We ran r2SCAN+rVV10 shifted to the HSE06 gap on tetragonal NaZn2AlTe4 [I-42m, No. 121] and found that its RI at 589 nm (polarization ⊥ c) is 2.80 and its refractive index at 589 nm for light polarized along c is 2.83.
We ran r²SCAN on monoclinic Mg3Mn2Ti5N10 [P2_1/m, No. 11] and found that its bulk modulus is 214 GPa.
When rhombohedral MgHf(BO3)2 [R-3, No. 148] is calculated with r2SCAN, at 300 K with vibrations, the V(300 K) from r2SCAN with phonon contributions is 9.91 Å³ per atom.
We ran r²SCAN on monoclinic Sr5Ge2N6 [C2/c, No. 15] and found that its mean Bader basin volume V_Bader of Sr is 18.6 Å^3, its mean Bader basin volume V_Bader of Ge is 9.8 Å^3 and its mean Bader basin volume V_Bader of N is 19.1 Å^3.
When monoclinic ZrNbO4 [P2_1/c, No. 14] is calculated with r²SCAN, the logarithmic volume derivative of the magnetic moment is 0.45 and the bulk modulus is 225 GPa.
We ran r2SCAN shifted to the HSE06 gap on monoclinic CsAu(SO4)2 [P2_1/c, No. 14] and found that its absorption threshold for vertical transitions at α = 1 μm⁻¹ is 3.51 eV, its computed offset of the absorption onset above the band gap is 0.09 eV, its absorption threshold for vertical transitions at α = 10 μm⁻¹ is 3.79 eV, its direct absorption coefficient at 589 nm is 0.00 per μm and its theoretical maximum power conversion efficiency of a 0.5 μm thick solar cell from direct absorption is 1.3 %.
We ran r2SCAN+rVV10 on monoclinic C4H5N2O3P [P2_1/c, No. 14] and found that its heat of formation is -0.59 eV per atom.
We ran HSE06 on monoclinic RuAl7 [P2/m, No. 10] and found that its computed band gap is 0.00 eV.